Mg6NiIn3 (space group Pnnm); r²SCAN; interband ε2 (0.5 eV) 134; interband ε2 (0.75 eV) 83; interband ε2 (1 eV) 63; interband ε2 (1.25 eV) 49; interband ε2 (1.5 eV) 34; interband ε2 (2 eV) 24
HfRuSi (space group P-62m); r²SCAN; states at the Fermi level per eV per atom of its element (Hf 5d) 0.41; states at the Fermi level per eV per atom of its element (Ru 4d) 0.47; states at the Fermi level per eV per atom of its element (Si 3p) 0.19
L10 PtZn (space group P4/mmm); r²SCAN; resistivity times mean free path along worst axis 16.1 ×10⁻¹⁶ Ω m²
K2LiCeCl6 (space group P21/c); r2SCAN+U; formation energy -2.39 eV/atom
Rh4NiPtAl6 (space group I4/mmm); HSE06; lowest optical phonon at the zone centre (negative if imaginary) 85.27 cm⁻¹
MnRhZn2 (space group I4/mmm); r²SCAN; magnetisation 0.91 T; spin polarisation at Fermi level -14 %
LiScO2 (space group I41/amd), Mg on Li's site; r2SCAN with HSE06 band edges (remark: further charges may be stable); transition level above valence band (+1/0) 5.27 eV; transition level below conduction band (+1/0) 0.49 eV
Ti5Sn3O (space group P63/mcm); r²SCAN (remark: metallic, and in good metals electrons carry most of the heat); bulk over shear modulus 1.86; longitudinal sound speed 5.72 km/s; transverse sound speed 3.20 km/s; mean sound speed 3.56 km/s; Debye temperature 416 K; minimum lattice thermal conductivity 1.0 W/(m K)